Computed values

crystal  space group  theory  n_⊥c (λ = 589 nm)  RI at 589 nm (along c)
NpAc₃K₃O₈  R-3m  r2SCAN shifted to the HSE06 gap  1.86  1.75